First-principles data

Formula & Space group & Case & Theory & Remark & Result & experiment \\
\hline
Zr₂TiAu & P4/mmm & +0.8% biaxial strain in the (100) plane & DFT (r2SCAN) & - & frequency of the lowest Γ-point optical mode (negative values denote imaginary frequencies) 86.18 1/cm & - \\
SrSnF₆ & P312 & - & r2SCAN+D3(BJ)-ATM & - & frequency of the lowest Γ-point optical mode (negative values denote imaginary frequencies) 53.06 1/cm; orientationally averaged electronic relative permittivity εr,∞ 1.991; isotropically averaged refractive index n(λ → ∞) 1.411; double refraction (ne − no) 0.022 & - \\
AgSnP & R3m & - & DFT-PBEsol & - & frequency of the lowest Γ-point optical mode (negative values denote imaginary frequencies) 54.70 1/cm; orientationally averaged electronic relative permittivity εr,∞ 11.45; isotropically averaged refractive index n(λ → ∞) 3.383 & - \\
CsKNaP & P-3m1 & - & DFT (r2SCAN) & - & frequency of the lowest Γ-point optical mode (negative values denote imaginary frequencies) 40.45 1/cm & - \\
ordered Mg₀.₅Hg₀.₅Te & P3m1 & at 1 GPa & DFT (r2SCAN) & - & frequency of the lowest Γ-point optical mode (negative values denote imaginary frequencies) 25.49 1/cm; average lattice thermal conductivity at 300 K 1.899 W m⁻¹ K⁻¹; κph(300 K) perpendicular to the c axis 2.173 W m⁻¹ K⁻¹; κL,c(300 K) 1.352 W m⁻¹ K⁻¹; average lattice thermal conductivity of the isotopically pure crystal at 300 K 1.913 W m⁻¹ K⁻¹ & - \\
Sc₃GaO & Pm-3m & - & BEEF-vdW & - & frequency of the lowest Γ-point optical mode (negative values denote imaginary frequencies) 143.3 1/cm & - \\
Cs₂ZnSiTe₄ & I-42m & - & DFT-PBEsol & - & frequency of the lowest Γ-point optical mode (negative values denote imaginary frequencies) 36.44 1/cm; orientationally averaged electronic relative permittivity εr,∞ 6.668; isotropically averaged refractive index n(λ → ∞) 2.582 & - \\
RhPt₄Al₅ & P4/m & - & PET-MAD-S 1.6 (machine-learned potential) & - & frequency of the lowest Γ-point optical mode (negative values denote imaginary frequencies) 34.01 1/cm & - \\
Ta2AlC MAX phase & P63/mmc & +1.2% biaxial strain in the (10-10) plane & DFT-PBEsol & - & frequency of the lowest Γ-point optical mode (negative values denote imaginary frequencies) 61.48 1/cm & - \\
Cd6Be2Se5Te3 & P3m1 & - & DFT (r2SCAN) & - & frequency of the lowest Γ-point optical mode (negative values denote imaginary frequencies) 16.10 1/cm & - \\
Mg₂Hg₄Se₅S & Cm & - & DFT-PBEsol & - & frequency of the lowest Γ-point optical mode (negative values denote imaginary frequencies) 22.94 1/cm & - \\
ordered In₀.₆Al₀.₄P₀.₄Sb₀.₆ & R3m & -1.5% biaxial strain in the (0001) plane & GAM & - & frequency of the lowest Γ-point optical mode (negative values denote imaginary frequencies) 32.58 1/cm & - \\
Mg₂La₃In & P4/mmm & - & DFT-PBEsol & - & frequency of the lowest Γ-point optical mode (negative values denote imaginary frequencies) 53.43 1/cm; 300 K lattice-scattering resistivity in the basal plane 98.40 μΩ-cm; ρph(300 K) along c 88.57 μΩ-cm; λep 0.840; electron mean free path at 300 K 2.060 nm & - \\
Ga₅AlAs₆ & C222 & - & DFT (r2SCAN) & - & frequency of the lowest Γ-point optical mode (negative values denote imaginary frequencies) 79.52 1/cm; average lattice thermal conductivity at 300 K 31.16 W m⁻¹ K⁻¹; average lattice thermal conductivity of the isotopically pure crystal at 300 K 31.68 W m⁻¹ K⁻¹ & - \\
Y₆BiO₁₂ & R-3 & - & DFT (r2SCAN) & - & frequency of the lowest Γ-point optical mode (negative values denote imaginary frequencies) 126.3 1/cm & - \\
Hg₄Zn₂S₃Se₃ & P3m1 & -0.75% biaxial strain in the (0001) plane & Stillinger-Weber (force field) & - & frequency of the lowest Γ-point optical mode (negative values denote imaginary frequencies) 26.98 1/cm & - \\
ordered RbTa₀.₅Nb₀.₅O₃ & Amm2 & - & MACE-MPA-0+D3(BJ) (machine-learned potential) & - & frequency of the lowest Γ-point optical mode (negative values denote imaginary frequencies) 22.87 1/cm & - \\
stannite-type CuMn2InSe4 & I-42m & - & DFT (r2SCAN) & - & frequency of the lowest Γ-point optical mode (negative values denote imaginary frequencies) 59.28 1/cm & - \\
TiAg & Pmma & - & HISS & doubtful & frequency of the lowest Γ-point optical mode (negative values denote imaginary frequencies) -346.0 1/cm & - \\
BaSrBiBr & R-3m & - & DFT-PBEsol & - & frequency of the lowest Γ-point optical mode (negative values denote imaginary frequencies) 34.88 1/cm; orientationally averaged electronic relative permittivity εr,∞ 6.275; isotropically averaged refractive index n(λ → ∞) 2.505 & - \\
TiSeHI & R3m & - & HSE06+D3 & - & frequency of the lowest Γ-point optical mode (negative values denote imaginary frequencies) 111.0 1/cm & - \\
AgAuAl₂O₄ & P-6m2 & +2% uniaxial strain along [0001] & DFT-PBEsol & - & frequency of the lowest Γ-point optical mode (negative values denote imaginary frequencies) 59.51 1/cm; average lattice thermal conductivity at 300 K 32.50 W m⁻¹ K⁻¹; κph(300 K) perpendicular to the c axis 37.54 W m⁻¹ K⁻¹; κL,c(300 K) 22.41 W m⁻¹ K⁻¹; average lattice thermal conductivity of the isotopically pure crystal at 300 K 32.71 W m⁻¹ K⁻¹ & - \\
orthorhombic vanadium pentoxide & Pmmn & +2.25% shear strain between [010] and [100] & DFT (r2SCAN) & - & frequency of the lowest Γ-point optical mode (negative values denote imaginary frequencies) 66.67 1/cm; orientationally averaged electronic relative permittivity εr,∞ 5.011; isotropically averaged refractive index n(λ → ∞) 2.238 & unstrained V2O5 (Pmmn): electronic permittivity = 4, refractive index = 2.42 \\
potassium aluminate & Pna2₁ & - & hybrid DFT (HSE06) & - & frequency of the lowest Γ-point optical mode (negative values denote imaginary frequencies) 66.33 1/cm & - \\